potassium barium antimonide (KBaSb) (F-43m), temperature: 900, bands: hse06, carriers: holes, doping: 19 by AMSET without the carriers' screening of phonons (r2SCAN's bands fitted to HSE06's, with spin-orbit coupling) -> S (AMSET, p = 10¹⁹ cm⁻³, T = 900 K) 593 μV K⁻¹, maximum p-type power factor at 900 K from AMSET 2.3 μW/(cm K²), maximum p-type power factor along the best axis at 900 K from AMSET 2.3 μW/(cm K²), AMSET peak σS² along the most favorable axis divided by σS² along the least favorable axis at equal p-type doping and 900 K 1.0, p-type zT_max at 900 K for an assumed κ_lat 0.20
Ag2ZnGeTe4 (Pc), temperature: 900, bands: hse06, carriers: holes, doping: 19 by AMSET without the carriers' screening of phonons (r2SCAN's bands fitted to HSE06's, with spin-orbit coupling) -> S (AMSET, p = 10¹⁹ cm⁻³, T = 900 K) 405 μV K⁻¹, maximum p-type power factor at 900 K from AMSET 21.6 μW/(cm K²), maximum p-type power factor along the best axis at 900 K from AMSET 22.3 μW/(cm K²), AMSET peak σS² along the most favorable axis divided by σS² along the least favorable axis at equal p-type doping and 900 K 1.1, p-type zT_max at 900 K for an assumed κ_lat 1.14